Computed values

- Ba4PtAg3 (Pmm2): r2SCAN width of hyperbolic range 0.00 eV, mean interband ε2 from 800 to 2500 nm 16
- rhombohedral CaCu3Se3 (R-3): r2SCAN width of hyperbolic range 0.28 eV, mean interband ε2 from 800 to 2500 nm 6.2
- orthorhombic Y2ScRh3 (Cmmm): r2SCAN width of hyperbolic range 0.00 eV, mean interband ε2 from 800 to 2500 nm 34
- orthorhombic CaRh5As2 (Immm): r2SCAN width of hyperbolic range 0.00 eV, mean interband ε2 from 800 to 2500 nm 41
- monoclinic Pt3AgB (C2/m): r2SCAN width of hyperbolic range 0.00 eV, mean interband ε2 from 800 to 2500 nm 40
- Y3Au4Ga7 (C2/m): r2SCAN width of hyperbolic range 0.00 eV, mean interband ε2 from 800 to 2500 nm 52
- La2Pd4AgSi3 (P-4m2): r2SCAN width of hyperbolic range 0.00 eV, mean interband ε2 from 800 to 2500 nm 32
- orthorhombic La5Ga2 (Ibam): r2SCAN width of hyperbolic range 0.00 eV, mean interband ε2 from 800 to 2500 nm 49
- hexagonal Mo2Fe3Si (P6_3/mmc): r2SCAN width of hyperbolic range 0.00 eV, mean interband ε2 from 800 to 2500 nm 48
- YbAu (Pnma): r2SCAN width of hyperbolic range 0.00 eV, mean interband ε2 from 800 to 2500 nm 48
- monoclinic La3CoIn (C2/m): r2SCAN width of hyperbolic range 0.00 eV, mean interband ε2 from 800 to 2500 nm 36
- MgIn2Sn3 (Cmmm): r2SCAN width of hyperbolic range 0.00 eV, mean interband ε2 from 800 to 2500 nm 56
- LaPtGaAl2 (I4mm): r2SCAN width of hyperbolic range 0.00 eV, mean interband ε2 from 800 to 2500 nm 37
- tetragonal YAg4Al8 (I4/mmm): r2SCAN width of hyperbolic range 0.00 eV, mean interband ε2 from 800 to 2500 nm 52
- tetragonal Fe4Co (I4/m): r2SCAN width of hyperbolic range 0.00 eV, mean interband ε2 from 800 to 2500 nm 22
- rhombohedral SrNiPdGa (R3m): r2SCAN width of hyperbolic range 0.34 eV, mean interband ε2 from 800 to 2500 nm 13
- MgRhIn3 (Cmcm): r2SCAN width of hyperbolic range 0.00 eV, mean interband ε2 from 800 to 2500 nm 49
- orthorhombic LaIrPtGa5 (Imm2): r2SCAN width of hyperbolic range 0.00 eV, mean interband ε2 from 800 to 2500 nm 33
- TiNi5Zn2 (I4/mmm): r2SCAN width of hyperbolic range 0.00 eV, mean interband ε2 from 800 to 2500 nm 41
- orthorhombic Cu4ZnAl3 (Pmma): r2SCAN width of hyperbolic range 0.00 eV, mean interband ε2 from 800 to 2500 nm 26
- orthorhombic ZrNiAl2 (Cmcm): r2SCAN width of hyperbolic range 0.00 eV, mean interband ε2 from 800 to 2500 nm 29
- nickeline (nickel arsenide): r2SCAN width of hyperbolic range 0.00 eV, mean interband ε2 from 800 to 2500 nm 34
- rhombohedral SrLa3Ir8 (R3m): r2SCAN width of hyperbolic range 0.00 eV, mean interband ε2 from 800 to 2500 nm 62
- LaAl (Pbcm): r2SCAN width of hyperbolic range 0.00 eV, mean interband ε2 from 800 to 2500 nm 52
- tetragonal DyS2 (dysprosium disulfide) (P4/nmm): r2SCAN width of hyperbolic range 1.98 eV, mean interband ε2 from 800 to 2500 nm 1.2
- trigonal Y3BiS2 (P-3m1): r2SCAN width of hyperbolic range 0.30 eV, mean interband ε2 from 800 to 2500 nm 23
- orthorhombic HfZrZn2Al (Amm2): r2SCAN width of hyperbolic range 0.00 eV, mean interband ε2 from 800 to 2500 nm 38
- orthorhombic MgNi5B2 (Immm): r2SCAN width of hyperbolic range 0.00 eV, mean interband ε2 from 800 to 2500 nm 41
- tetragonal FeCo2Ni9 (P4/mmm): r2SCAN width of hyperbolic range 0.00 eV, mean interband ε2 from 800 to 2500 nm 34
- Sr2Mg15Ag2 (R-3m): r2SCAN width of hyperbolic range 0.00 eV, mean interband ε2 from 800 to 2500 nm 49
- Sc6Pt5Sn (P2/m): r2SCAN width of hyperbolic range 0.00 eV, mean interband ε2 from 800 to 2500 nm 36
- orthorhombic V6MoRh (Cmmm): r2SCAN width of hyperbolic range 0.00 eV, mean interband ε2 from 800 to 2500 nm 62